According to r2SCAN meta-GGA, Eu3Ga5 (space group Cmcm) has a reflectivity for light of wavelength 450 nm of 56 %, a reflectivity for light of wavelength 550 nm of 53 %, a reflectivity for light of wavelength 633 nm of 51 % and a reflectivity for light of wavelength 650 nm of 50 %.
At the r2SCAN meta-GGA level, Sc4GeSiC (space group Cmcm) shows a reflectivity for light of wavelength 450 nm of 43 %, a reflectivity for light of wavelength 550 nm of 48 %, a reflectivity for light of wavelength 633 nm of 49 % and a reflectivity for light of wavelength 650 nm of 50 %.
At the r2SCAN meta-GGA level, CaCu3Ru4O12 (space group Im-3) shows a reflectivity for light of wavelength 450 nm of 24 %, a reflectivity for light of wavelength 550 nm of 26 %, a reflectivity for light of wavelength 633 nm of 28 % and a reflectivity for light of wavelength 650 nm of 27 %.
At the r2SCAN meta-GGA level, La6CuZn5 (space group Immm) shows a reflectivity for light of wavelength 450 nm of 63 %, a reflectivity for light of wavelength 550 nm of 62 %, a reflectivity for light of wavelength 633 nm of 57 % and a reflectivity for light of wavelength 650 nm of 57 %.
At the r2SCAN meta-GGA level, WFe5 (space group F-43m) shows a reflectivity for light of wavelength 450 nm of 53 %, a reflectivity for light of wavelength 550 nm of 59 %, a reflectivity for light of wavelength 633 nm of 62 % and a reflectivity for light of wavelength 650 nm of 62 %.
According to r2SCAN meta-GGA, LaPdAgZn (space group R3m) has a reflectivity for light of wavelength 450 nm of 44 %, a reflectivity for light of wavelength 550 nm of 51 %, a reflectivity for light of wavelength 633 nm of 62 % and a reflectivity for light of wavelength 650 nm of 62 %.
At the r2SCAN meta-GGA level, Ti2RhPtCu2Al2 (space group P-4m2) shows a reflectivity for light of wavelength 450 nm of 40 %, a reflectivity for light of wavelength 550 nm of 48 %, a reflectivity for light of wavelength 633 nm of 56 % and a reflectivity for light of wavelength 650 nm of 58 %.
According to r2SCAN meta-GGA, Ba3Al2Si3 (space group Cmcm) has a reflectivity for light of wavelength 450 nm of 50 %, a reflectivity for light of wavelength 550 nm of 47 %, a reflectivity for light of wavelength 633 nm of 46 % and a reflectivity for light of wavelength 650 nm of 46 %.
According to r2SCAN meta-GGA, AgGaAl2 (space group P4/mmm) has a reflectivity for light of wavelength 450 nm of 86 %, a reflectivity for light of wavelength 550 nm of 83 %, a reflectivity for light of wavelength 633 nm of 84 % and a reflectivity for light of wavelength 650 nm of 84 %.
At the r2SCAN meta-GGA level, Zr2RhAu3 (space group P4mm) shows a reflectivity for light of wavelength 450 nm of 53 %, a reflectivity for light of wavelength 550 nm of 47 %, a reflectivity for light of wavelength 633 nm of 48 % and a reflectivity for light of wavelength 650 nm of 48 %.
At the r²SCAN+rVV10 level, NiHfTe (space group Cmcm) shows a reflectivity for light of wavelength 450 nm of 44 %, a reflectivity for light of wavelength 550 nm of 46 %, a reflectivity for light of wavelength 633 nm of 47 % and a reflectivity for light of wavelength 650 nm of 47 %.
According to r2SCAN meta-GGA, B19 ZrPd has a reflectivity for light of wavelength 450 nm of 39 %, a reflectivity for light of wavelength 550 nm of 48 %, a reflectivity for light of wavelength 633 nm of 58 % and a reflectivity for light of wavelength 650 nm of 59 %.
According to r2SCAN meta-GGA, Nb3BAs (space group Cmcm) has a reflectivity for light of wavelength 450 nm of 48 %, a reflectivity for light of wavelength 550 nm of 52 %, a reflectivity for light of wavelength 633 nm of 54 % and a reflectivity for light of wavelength 650 nm of 54 %.
According to r2SCAN meta-GGA, NiRh5Ga4 (space group P4/mmm) has a reflectivity for light of wavelength 450 nm of 53 %, a reflectivity for light of wavelength 550 nm of 53 %, a reflectivity for light of wavelength 633 nm of 55 % and a reflectivity for light of wavelength 650 nm of 56 %.
At the r2SCAN meta-GGA level, La4Ni2InB6 (space group R-3m) shows a reflectivity for light of wavelength 450 nm of 53 %, a reflectivity for light of wavelength 550 nm of 54 %, a reflectivity for light of wavelength 633 nm of 51 % and a reflectivity for light of wavelength 650 nm of 49 %.
At the r2SCAN meta-GGA level, La2Cu4AsP3 (space group P-4m2) shows a reflectivity for light of wavelength 450 nm of 52 %, a reflectivity for light of wavelength 550 nm of 48 %, a reflectivity for light of wavelength 633 nm of 47 % and a reflectivity for light of wavelength 650 nm of 46 %.
According to r2SCAN meta-GGA, Sr5MgAg2 (space group I4/mcm) has a reflectivity for light of wavelength 450 nm of 63 %, a reflectivity for light of wavelength 550 nm of 73 %, a reflectivity for light of wavelength 633 nm of 74 % and a reflectivity for light of wavelength 650 nm of 73 %.
At the r2SCAN meta-GGA level, Ni5ZnGa4 (space group P4/mmm) shows a reflectivity for light of wavelength 450 nm of 41 %, a reflectivity for light of wavelength 550 nm of 42 %, a reflectivity for light of wavelength 633 nm of 45 % and a reflectivity for light of wavelength 650 nm of 47 %.
According to r2SCAN meta-GGA, YMgGaGe2 (space group P3m1) has a reflectivity for light of wavelength 450 nm of 54 %, a reflectivity for light of wavelength 550 nm of 47 %, a reflectivity for light of wavelength 633 nm of 49 % and a reflectivity for light of wavelength 650 nm of 50 %.
According to r2SCAN meta-GGA, Ba2Pt (space group P42/mnm) has a reflectivity for light of wavelength 450 nm of 17 %, a reflectivity for light of wavelength 550 nm of 44 %, a reflectivity for light of wavelength 633 nm of 55 % and a reflectivity for light of wavelength 650 nm of 57 %.
At the r²SCAN+rVV10 level, Y8Sb3PTe4 (space group R-3m) shows a reflectivity for light of wavelength 450 nm of 32 %, a reflectivity for light of wavelength 550 nm of 29 %, a reflectivity for light of wavelength 633 nm of 25 % and a reflectivity for light of wavelength 650 nm of 24 %.
At the r2SCAN meta-GGA level, SrMgPt2Al (space group I-4m2) shows a reflectivity for light of wavelength 450 nm of 45 %, a reflectivity for light of wavelength 550 nm of 59 %, a reflectivity for light of wavelength 633 nm of 60 % and a reflectivity for light of wavelength 650 nm of 60 %.
At the r2SCAN meta-GGA level, La3ZrP5 (space group P63/mcm) shows a reflectivity for light of wavelength 450 nm of 43 %, a reflectivity for light of wavelength 550 nm of 43 %, a reflectivity for light of wavelength 633 nm of 43 % and a reflectivity for light of wavelength 650 nm of 43 %.
According to r2SCAN meta-GGA, SrCuZnGa (space group R3m) has a reflectivity for light of wavelength 450 nm of 46 %, a reflectivity for light of wavelength 550 nm of 45 %, a reflectivity for light of wavelength 633 nm of 53 % and a reflectivity for light of wavelength 650 nm of 56 %.
At the r2SCAN meta-GGA level, ScNbCr4 (space group F-43m) shows a reflectivity for light of wavelength 450 nm of 58 %, a reflectivity for light of wavelength 550 nm of 61 %, a reflectivity for light of wavelength 633 nm of 61 % and a reflectivity for light of wavelength 650 nm of 61 %.
According to r²SCAN+rVV10, BaAuSb (space group P-6m2) has a reflectivity for light of wavelength 450 nm of 37 %, a reflectivity for light of wavelength 550 nm of 50 %, a reflectivity for light of wavelength 633 nm of 51 % and a reflectivity for light of wavelength 650 nm of 50 %.
At the r2SCAN meta-GGA level, Sr2NiScPO3 (space group P4/nmm) shows a reflectivity for light of wavelength 450 nm of 14 %, a reflectivity for light of wavelength 550 nm of 19 %, a reflectivity for light of wavelength 633 nm of 19 % and a reflectivity for light of wavelength 650 nm of 21 %.
According to r2SCAN meta-GGA, PdAuZnAl (space group P4mm) has a reflectivity for light of wavelength 450 nm of 49 %, a reflectivity for light of wavelength 550 nm of 51 %, a reflectivity for light of wavelength 633 nm of 79 % and a reflectivity for light of wavelength 650 nm of 81 %.
At the r2SCAN meta-GGA level, Rh4PdIn5 (space group P4/mmm) shows a reflectivity for light of wavelength 450 nm of 42 %, a reflectivity for light of wavelength 550 nm of 45 %, a reflectivity for light of wavelength 633 nm of 49 % and a reflectivity for light of wavelength 650 nm of 50 %.
According to r2SCAN meta-GGA, Ba3Zn4Ga4 (space group Immm) has a reflectivity for light of wavelength 450 nm of 46 %, a reflectivity for light of wavelength 550 nm of 47 %, a reflectivity for light of wavelength 633 nm of 51 % and a reflectivity for light of wavelength 650 nm of 52 %.
According to r2SCAN meta-GGA, ZrTiSbP (space group P-3m1) has a reflectivity for light of wavelength 450 nm of 48 %, a reflectivity for light of wavelength 550 nm of 46 %, a reflectivity for light of wavelength 633 nm of 48 % and a reflectivity for light of wavelength 650 nm of 47 %.
At the r2SCAN meta-GGA level, Pd6AuAl2 (space group C2/m) shows a reflectivity for light of wavelength 450 nm of 55 %, a reflectivity for light of wavelength 550 nm of 60 %, a reflectivity for light of wavelength 633 nm of 61 % and a reflectivity for light of wavelength 650 nm of 62 %.